r2SCAN+rVV10 run on amorphous Zn49In35Ga16 oxide (remark: a learned potential made the glass) finished: phonon heat capacity Cv(500 K) in the harmonic approximation = 0.496 kJ/(kg K), phonon heat capacity Cv(600 K) in the harmonic approximation = 0.509 kJ/(kg K)
r2SCAN+rVV10 run on amorphous (B₂O₃)₀.₂₀₉(SiO₂)₀.₃₉₂(CaO)₀.₃₄₂(Al₂O₃)₀.₀₅₇ (remark: a learned potential made the glass) finished: phonon heat capacity Cv(100 K) in the harmonic approximation = 0.303 kJ/(kg K), phonon heat capacity Cv(150 K) in the harmonic approximation = 0.459 kJ/(kg K), phonon heat capacity Cv(200 K) in the harmonic approximation = 0.585 kJ/(kg K), phonon heat capacity Cv(250 K) in the harmonic approximation = 0.689 kJ/(kg K), phonon heat capacity Cv(300 K) in the harmonic approximation = 0.776 kJ/(kg K), phonon heat capacity Cv(400 K) in the harmonic approximation = 0.907 kJ/(kg K)
r²SCAN run on Fe₆₀Ni₁₅P₂₅ glass (remark: a learned potential made the glass) finished: phonon heat capacity Cv(100 K) in the harmonic approximation = 0.254 kJ/(kg K), phonon heat capacity Cv(150 K) in the harmonic approximation = 0.349 kJ/(kg K), phonon heat capacity Cv(200 K) in the harmonic approximation = 0.401 kJ/(kg K), phonon heat capacity Cv(250 K) in the harmonic approximation = 0.431 kJ/(kg K), phonon heat capacity Cv(300 K) in the harmonic approximation = 0.449 kJ/(kg K), phonon heat capacity Cv(400 K) in the harmonic approximation = 0.469 kJ/(kg K)
r2SCAN+rVV10 run on amorphous Ti82Bi18 oxide (remark: a learned potential made the glass) finished: phonon heat capacity Cv(500 K) in the harmonic approximation = 0.602 kJ/(kg K), phonon heat capacity Cv(600 K) in the harmonic approximation = 0.623 kJ/(kg K)
r²SCAN run on Zr₄₅Ti₂₀Mo₆Si₂₉ glass (remark: a learned potential made the glass) finished: phonon heat capacity Cv(100 K) in the harmonic approximation = 0.213 kJ/(kg K), phonon heat capacity Cv(150 K) in the harmonic approximation = 0.283 kJ/(kg K), phonon heat capacity Cv(200 K) in the harmonic approximation = 0.320 kJ/(kg K), phonon heat capacity Cv(250 K) in the harmonic approximation = 0.341 kJ/(kg K), phonon heat capacity Cv(300 K) in the harmonic approximation = 0.354 kJ/(kg K), phonon heat capacity Cv(400 K) in the harmonic approximation = 0.367 kJ/(kg K)
r2SCAN+rVV10 run on amorphous In57Hf24Zn12Ga7 oxide (remark: a learned potential made the glass) finished: phonon heat capacity Cv(100 K) in the harmonic approximation = 0.156 kJ/(kg K), phonon heat capacity Cv(150 K) in the harmonic approximation = 0.226 kJ/(kg K), phonon heat capacity Cv(200 K) in the harmonic approximation = 0.278 kJ/(kg K), phonon heat capacity Cv(250 K) in the harmonic approximation = 0.317 kJ/(kg K), phonon heat capacity Cv(300 K) in the harmonic approximation = 0.344 kJ/(kg K), phonon heat capacity Cv(400 K) in the harmonic approximation = 0.378 kJ/(kg K)
r²SCAN run on amorphous Cu62Y38 (remark: a learned potential made the glass) finished: phonon heat capacity Cv(500 K) in the harmonic approximation = 0.336 kJ/(kg K), phonon heat capacity Cv(600 K) in the harmonic approximation = 0.337 kJ/(kg K)
r2SCAN+rVV10 run on amorphous (HfO₂)₀.₆₂₇(SiO₂)₀.₂₉₂(Al₂O₃)₀.₀₈₁ (remark: a learned potential made the glass) finished: phonon heat capacity Cv(500 K) in the harmonic approximation = 0.427 kJ/(kg K), phonon heat capacity Cv(600 K) in the harmonic approximation = 0.446 kJ/(kg K)
r2SCAN+rVV10 run on amorphous Ge₃₁Si₃₅Se₃₄ (remark: a learned potential made the glass) finished: phonon heat capacity Cv(100 K) in the harmonic approximation = 0.228 kJ/(kg K), phonon heat capacity Cv(150 K) in the harmonic approximation = 0.294 kJ/(kg K), phonon heat capacity Cv(200 K) in the harmonic approximation = 0.335 kJ/(kg K), phonon heat capacity Cv(250 K) in the harmonic approximation = 0.360 kJ/(kg K), phonon heat capacity Cv(300 K) in the harmonic approximation = 0.376 kJ/(kg K), phonon heat capacity Cv(400 K) in the harmonic approximation = 0.394 kJ/(kg K)
r2SCAN+rVV10 run on amorphous (Al₂O₃)₀.₃₉(La₂O₃)₀.₃₀₅(HfO₂)₀.₃₀₅ (remark: a learned potential made the glass) finished: phonon heat capacity Cv(100 K) in the harmonic approximation = 0.165 kJ/(kg K), phonon heat capacity Cv(150 K) in the harmonic approximation = 0.247 kJ/(kg K), phonon heat capacity Cv(200 K) in the harmonic approximation = 0.311 kJ/(kg K), phonon heat capacity Cv(250 K) in the harmonic approximation = 0.361 kJ/(kg K), phonon heat capacity Cv(300 K) in the harmonic approximation = 0.398 kJ/(kg K), phonon heat capacity Cv(400 K) in the harmonic approximation = 0.446 kJ/(kg K)
r²SCAN run on amorphous Zr₈₀N₂₀ (at.%) (remark: a learned potential made the glass) finished: phonon heat capacity Cv(500 K) in the harmonic approximation = 0.316 kJ/(kg K), phonon heat capacity Cv(600 K) in the harmonic approximation = 0.320 kJ/(kg K)
r2SCAN+rVV10 run on amorphous (ZrO₂)₀.₆₂₅(Bi₂O₃)₀.₂₅(TiO₂)₀.₁₂₅ (remark: a learned potential made the glass) finished: phonon heat capacity Cv(500 K) in the harmonic approximation = 0.391 kJ/(kg K), phonon heat capacity Cv(600 K) in the harmonic approximation = 0.402 kJ/(kg K)
r2SCAN+rVV10 run on amorphous Hf₀.₇₉Si₀.₂₁O₁.₇₉₇N₀.₁₃₅ (remark: a learned potential made the glass) finished: phonon heat capacity Cv(500 K) in the harmonic approximation = 0.358 kJ/(kg K), phonon heat capacity Cv(600 K) in the harmonic approximation = 0.373 kJ/(kg K)
r2SCAN+rVV10 run on amorphous (SiO₂)₀.₅₈₈(SrO)₀.₂₂₇(ZrO₂)₀.₁₅₅(Al₂O₃)₀.₀₃₁ (remark: a learned potential made the glass) finished: phonon heat capacity Cv(100 K) in the harmonic approximation = 0.239 kJ/(kg K), phonon heat capacity Cv(150 K) in the harmonic approximation = 0.353 kJ/(kg K), phonon heat capacity Cv(200 K) in the harmonic approximation = 0.445 kJ/(kg K), phonon heat capacity Cv(250 K) in the harmonic approximation = 0.518 kJ/(kg K), phonon heat capacity Cv(300 K) in the harmonic approximation = 0.578 kJ/(kg K), phonon heat capacity Cv(400 K) in the harmonic approximation = 0.664 kJ/(kg K)
r2SCAN+rVV10 run on amorphous (Nb₂O₅)₀.₅₄₅(TiO₂)₀.₃₄₇(Ta₂O₅)₀.₁₀₇ (remark: a learned potential made the glass) finished: phonon heat capacity Cv(100 K) in the harmonic approximation = 0.193 kJ/(kg K), phonon heat capacity Cv(150 K) in the harmonic approximation = 0.292 kJ/(kg K), phonon heat capacity Cv(200 K) in the harmonic approximation = 0.368 kJ/(kg K), phonon heat capacity Cv(250 K) in the harmonic approximation = 0.426 kJ/(kg K), phonon heat capacity Cv(300 K) in the harmonic approximation = 0.469 kJ/(kg K), phonon heat capacity Cv(400 K) in the harmonic approximation = 0.526 kJ/(kg K)
r2SCAN+rVV10 run on amorphous Ge₄₄Te₄₅Se₁₁ (remark: a learned potential made the glass) finished: phonon heat capacity Cv(500 K) in the harmonic approximation = 0.251 kJ/(kg K), phonon heat capacity Cv(600 K) in the harmonic approximation = 0.252 kJ/(kg K)
r2SCAN+rVV10 run on amorphous Si₃₁C₃₉N₃₀ (at.%, density 3.157 g/cm³) (remark: a learned potential made the glass) finished: phonon heat capacity Cv(500 K) in the harmonic approximation = 1.02 kJ/(kg K), phonon heat capacity Cv(600 K) in the harmonic approximation = 1.11 kJ/(kg K)
r2SCAN+rVV10 run on amorphous Hf₀.₅₄Mg₀.₃₈Sr₀.₀₈O₁.₄₀₅N₀.₀₉ (remark: a learned potential made the glass) finished: phonon heat capacity Cv(500 K) in the harmonic approximation = 0.409 kJ/(kg K), phonon heat capacity Cv(600 K) in the harmonic approximation = 0.422 kJ/(kg K)
r²SCAN run on Mo₇₂Al₂₈ glass (remark: a learned potential made the glass; some cells are partly ordered) finished: phonon heat capacity Cv(500 K) in the harmonic approximation = 0.315 kJ/(kg K), phonon heat capacity Cv(600 K) in the harmonic approximation = 0.318 kJ/(kg K)
r2SCAN+rVV10 run on amorphous (Al₂O₃)₀.₂₅₂(Ta₂O₅)₀.₂₁₁(HfO₂)₀.₃₇₄(La₂O₃)₀.₁₆₃ (remark: a learned potential made the glass) finished: phonon heat capacity Cv(100 K) in the harmonic approximation = 0.142 kJ/(kg K), phonon heat capacity Cv(150 K) in the harmonic approximation = 0.211 kJ/(kg K), phonon heat capacity Cv(200 K) in the harmonic approximation = 0.266 kJ/(kg K), phonon heat capacity Cv(250 K) in the harmonic approximation = 0.309 kJ/(kg K), phonon heat capacity Cv(300 K) in the harmonic approximation = 0.341 kJ/(kg K), phonon heat capacity Cv(400 K) in the harmonic approximation = 0.383 kJ/(kg K)
r²SCAN run on amorphous Ta62Si38 (remark: a learned potential made the glass) finished: phonon heat capacity Cv(100 K) in the harmonic approximation = 0.114 kJ/(kg K), phonon heat capacity Cv(150 K) in the harmonic approximation = 0.146 kJ/(kg K), phonon heat capacity Cv(200 K) in the harmonic approximation = 0.165 kJ/(kg K), phonon heat capacity Cv(250 K) in the harmonic approximation = 0.177 kJ/(kg K), phonon heat capacity Cv(300 K) in the harmonic approximation = 0.184 kJ/(kg K), phonon heat capacity Cv(400 K) in the harmonic approximation = 0.191 kJ/(kg K)
r2SCAN+rVV10 run on amorphous (ZrO₂)₀.₇₆₅(La₂O₃)₀.₂₃₅ (remark: a learned potential made the glass) finished: phonon heat capacity Cv(100 K) in the harmonic approximation = 0.175 kJ/(kg K), phonon heat capacity Cv(150 K) in the harmonic approximation = 0.261 kJ/(kg K), phonon heat capacity Cv(200 K) in the harmonic approximation = 0.325 kJ/(kg K), phonon heat capacity Cv(250 K) in the harmonic approximation = 0.370 kJ/(kg K), phonon heat capacity Cv(300 K) in the harmonic approximation = 0.402 kJ/(kg K), phonon heat capacity Cv(400 K) in the harmonic approximation = 0.440 kJ/(kg K)
r2SCAN+rVV10 run on amorphous Si61Sr20Al19 oxide (remark: a learned potential made the glass) finished: phonon heat capacity Cv(500 K) in the harmonic approximation = 0.815 kJ/(kg K), phonon heat capacity Cv(600 K) in the harmonic approximation = 0.862 kJ/(kg K)
r2SCAN+rVV10 run on amorphous Ge₁₅As₁₈Se₆₇ (remark: a learned potential made the glass) finished: phonon heat capacity Cv(100 K) in the harmonic approximation = 0.220 kJ/(kg K), phonon heat capacity Cv(150 K) in the harmonic approximation = 0.264 kJ/(kg K), phonon heat capacity Cv(200 K) in the harmonic approximation = 0.286 kJ/(kg K), phonon heat capacity Cv(250 K) in the harmonic approximation = 0.298 kJ/(kg K), phonon heat capacity Cv(300 K) in the harmonic approximation = 0.305 kJ/(kg K), phonon heat capacity Cv(400 K) in the harmonic approximation = 0.312 kJ/(kg K)